First-principles data

FeGa₂Se₄ in I-4
functional: DFT (r2SCAN)
n-type DOS effective mass: 3.7 m0
conduction band effective density of states N_c at 300 K: 1.8e+20 cm^-3
energy offset of the next same-spin conduction band: 0.39 eV
hole effective mass m_h*: 4.8 m0
effective hole mass for density of states calculations: 8.1 m0
N_v at 300 K: 5.8e+20 cm^-3

AuPaCl₆ in P-1
functional: r²SCAN+rVV10
n-type DOS effective mass: 25 m0
conduction band effective density of states N_c at 300 K: 3.2e+21 cm^-3
energy separation to the next conduction band: 0.20 eV
hole effective mass m_h*: 3.5 m0
effective hole mass for density of states calculations: 6.3 m0
N_v at 300 K: 3.9e+20 cm^-3

Mg4MnTe4Se in I-4
functional: r²SCAN+rVV10
n-type DOS effective mass: 1.5 m0
conduction band effective density of states N_c at 300 K: 4.7e+19 cm^-3
energy offset of the next same-spin conduction band: 0.00 eV
hole effective mass m_h*: 2.8 m0
effective hole mass for density of states calculations: 6.6 m0
N_v at 300 K: 4.2e+20 cm^-3

argyrodite-type Ag₈SiS₆ in Pna2₁
functional: DFT (r2SCAN)
n-type DOS effective mass: 0.24 m0
conduction band effective density of states N_c at 300 K: 3e+18 cm^-3
energy separation to the next conduction band: 0.91 eV
hole effective mass m_h*: 2.6 m0
effective hole mass for density of states calculations: 2.5 m0
N_v at 300 K: 9.8e+19 cm^-3